Q: What does BLYP give for L21 Ni$_{2}$MnSn?
A: The unit cell volume (Z = 4) is 234.1 Å³.

Task: estimate the r2SCAN meta-GGA result for orthorhombic ScNi (No. 63).
Answer: unit-cell volume (8 atoms) 130.5 Å³

Q: What does HSE06+D3 give for Fe2(SeO3)3 (P63/m) (remark: D3 may have made this false)?
A: The volume of the conventional unit cell (Z = 2) is 388.6 Å³.

Task: estimate the DFT (PBEsol) result for trigonal ordered Cd$_{0.5}$Zn$_{0.5}$Se (No. 156).
Answer: unit cell volume 100.9 Å³ and number of atoms in the cell 4

Q: What does MACE-MPA-0 (machine-learned potential) give for tetragonal ScBiO$_{2}$Te (No. 107)?
A: The volume of the conventional unit cell (Z = 2) is 185.7 Å³.

Task: estimate the r2SCAN meta-GGA result for cubic NaAlSiO$_{4}$ (No. 198).
Answer: volume of the unit cell 394.8 Å³ and number of atoms in the cell 28

Q: What does r2SCAN meta-GGA give for orthorhombic HfSi$_{2}$N$_{4}$ (No. 62)?
A: The cell volume is 329.6 Å³ and the number of formula units Z is 4.

Q: What does HSE06+D3 give for orthorhombic AgC$_{2}$N$_{3}$ (No. 63)?
A: The volume of the unit cell is 371.0 Å³ and the number of formula units Z is 4.

Q: What does Tersoff (force field) give for rhombohedral ordered Ge$_{0.625}$Si$_{0.375}$ (No. 160)?
A: The unit-cell volume (hexagonal axes) is 1037 Å³ and the number of atoms in the cell is 48.

Task: estimate the r2SCAN meta-GGA result for tetragonal NbVPd$_{2}$ (No. 123).
Answer: unit cell volume 60.68 Å³ and number of formula units Z 1

Task: estimate the r2SCAN+rVV10 result for monoclinic ZnTiSb$_{2}$O$_{6}$ (No. 13).
Answer: conventional cell volume (Z = 4) 536.0 Å³ and volume per atom 13.40 Å³

Task: estimate the r2SCAN meta-GGA result for orthorhombic IrGaS (No. 31).
Answer: cell volume (Z = 2) 97.76 Å³

Task: estimate the rev-vdW-DF2 result for MnI2 (P-3m1) (remark: not the ground state).
Answer: cell volume V (3 atoms) 98.67 Å³

Task: estimate the PET-OMAD-S (machine-learned potential) result for monoclinic Sr$_{2}$GeSe$_{4}$ (No. 11).
Answer: volume of the conventional unit cell (14 atoms) 384.9 Å³

Task: estimate the HSE06 hybrid DFT result for Zr4ZnC2Sb (P-6m2).
Answer: cell volume V 139.5 Å³, number of atoms in the cell 8 and volume per atom 17.43 Å³

Task: estimate the DFT (PBEsol) result for trigonal BaSrHgBi$_{2}$ (No. 156).
Answer: unit-cell volume (5 atoms) 181.8 Å³ and volume per atom 36.36 Å³

Q: What does PET-MAD-S 1.6 (machine-learned potential) give for orthorhombic Al$_{2}$TeS (No. 69)?
A: The unit cell volume is 804.6 Å³ and the number of formula units Z is 8.

Q: What does DFT (PBE) give for tetragonal MgZn$_{5}$O$_{6}$ (No. 115)?
A: The cell volume V (12 atoms) is 181.1 Å³.

Task: estimate the DFT-LDA result for trigonal LuZrPd$_{2}$Sb$_{2}$ (No. 164).
Answer: cell volume V (Z = 1) 116.4 Å³

Q: What does r2SCAN meta-GGA give for Ca2In3Ga (P3m1)?
A: The cell volume is 153.5 Å³ and the number of formula units Z is 1.

Q: What does r2SCANh give for orthorhombic CdBe$_{15}$Se$_{8}$S$_{8}$ (No. 42)?
A: The unit cell volume is 2086 Å³ and the number of atoms in the cell is 128.

Task: estimate the r2SCAN meta-GGA result for orthorhombic CsAgTe (No. 51).
Answer: unit-cell volume 248.9 Å³ and number of formula units Z 2

Task: estimate the DFT (PBEsol) result for Co4Pt5Cu (P4/mmm).
Answer: unit cell volume (10 atoms) 130.2 Å³

Task: estimate the r2SCAN meta-GGA result for trigonal Zn$_{3}$Be$_{2}$O$_{5}$ (No. 143).
Answer: unit cell volume (80 atoms) 780.8 Å³ and volume per atom 9.760 Å³